Calculated properties

According to Meep, on r2SCAN, Tb2CoOs3 (#166) has an image contrast of the mask's dense lines of 94.0 % and a best focus (BF) difference between two pitches on the photomask of 8.4 nm. At the GGA-PBEsol level, Li3UO4 (#47) (remark: doubtful) shows a N(E) within ~0.4 eV of EF of 0.376 states/eV per atom and an electron spin polarization in an energy window around EF of 84.87 %. According to r²SCAN, AgNbO3 (R3c) has a principal component of the electric field gradient at the silver site of 4.31 ×10²¹ V/m², an EFG asymmetry parameter η at the Ag site of 0.00, a principal component of the electric field gradient at the niobium site of 2.29 ×10²¹ V/m², an EFG asymmetry parameter η at the Nb site of 0.00, a magnitude of the Nb quadrupole coupling constant of 17.7 MHz and a Nb NQR frequency ν_NQR (highest line) of 2.95 MHz. According to r2SCAN+rVV10, SrTiN2(001) [P4/nmm] with a MoN(10-10) [P63mc] overlayer has a shortest interfacial contact distance of 2.05 Å and an interface dipole Δ of 3.58 eV. According to r²SCAN, AcReH9 (#194) has a density ρ of 7.02 g cm⁻³. According to r2SCAN+rVV10 shifted to the HSE06 gap, Tm(OH)2Br (#11) has a refractive index in the long-wavelength limit of 1.89, a high-frequency dielectric constant of 3.56, a 589 nm refractive index of 1.92, a long-wavelength birefringence of 0.097, a refractive-index anisotropy at 589 nm of 0.102 and a constringence of 44. At the r2SCAN+rVV10 level, Pb3Bi2S6 (#166) (keeping the Pb3Bi2Se6 lattice) shows a lowest optical-branch frequency at the BZ center (negative for an imaginary mode) of 14.74 1/cm. According to GGA-PBEsol, SrPbZnO2ICl (#8) has an incompressibility of 29 GPa. At the r2SCAN+rVV10 level, Rb5Nb2S4Br9 (Immm) shows a DOS effective mass md* of the conduction band of 7.4 mₑ, an effective conduction band density of states (300 K) of 5e+20 cm^-3, an energy separation to the next conduction band of 0.09 eV, a hole eff. mass of 3.0 mₑ, a hole DOS effective mass of 7.1 mₑ and an effective density of states in the valence band at room temperature of 4.8e+20 cm^-3. At the r²SCAN level, ZrCo2Si2 (I4/mmm) shows a modulus of rigidity of 125 GPa, a tensile modulus of 310 GPa, a ν of 0.24, a density ρ of 6.63 g cm⁻³, a bulk modulus of 200 GPa and an AU of 0.06. At the r²SCAN level, HfMnAu4 (#12) shows a volume scaling exponent of the magnetic moment of 0.26 and a bulk modulus of 144 GPa. At the r²SCAN level, ScHf4NbTc2O (#123) shows a volume per atom of 17.3 A^3/atom.